Al6Mn6Lu (Immm) by DFT-PBE → unit cell volume (26 atoms) 372.3 Å³
Tl5V2Cl12 (P-1) by r2SCAN+U+rVV10 → unit-cell volume (19 atoms) 566.0 Å³, volume per atom 29.79 Å³
AlPt2V (Fm-3m) by OFR2 → volume of the unit cell 233.9 Å³, number of formula units Z 4
TcWK2O6 (P4/mmm) by DFT (r2SCAN) → cell volume 120.6 Å³, number of formula units Z 1, volume per atom 12.06 Å³
PaO2 (Fm-3m) by DFT-PBE → unit cell volume 162.2 Å³, number of formula units Z 4
SiO2 (Cc) by Vashishta (force field) → unit cell volume 346.2 Å³, number of formula units Z 8
Mo3InC2 (P63/mmc) by PET-OMat-S (machine-learned potential) → unit cell volume (12 atoms) 160.2 Å³, volume per atom 13.35 Å³
Sr3Fe2Sc2As2O5 (I4/mmm) by DFT (r2SCAN) → unit cell volume 451.6 Å³, number of formula units Z 2
Ba3Bi4O9 (R32) by MACE-MPA-0 (machine-learned potential) → volume of the unit cell (hexagonal axes, 48 atoms) 1025 Å³
AlB3P2As2 (Cmm2) by r2SCAN+SOC → volume of the conventional unit cell (16 atoms) 237.9 Å³
SbOF (Cc) by DFT-PBE → unit cell volume (Z = 8) 449.8 Å³
ordered Sr0.5Ca0.5TiO3 (Pmc21) by rigid-ion Morse (force field) → volume of the conventional unit cell (20 atoms) 234.0 Å³, volume per atom 11.70 Å³
Y2Au2Ga (Cmmm) by DFT-PBEsol → cell volume V 215.7 Å³, number of formula units Z 2
Cd2SO (P-4m2) by SevenNet-l3i5 (machine-learned potential) → unit cell volume 84.72 Å³, number of formula units Z 1
Ge2NbAsTe5 (P3m1) by rev-vdW-DF2 → conventional cell volume (Z = 1) 241.5 Å³, volume per atom 26.84 Å³
Al2InP2As (P3m1) by DFT-PBEsol → unit cell volume 273.6 Å³, number of formula units Z 2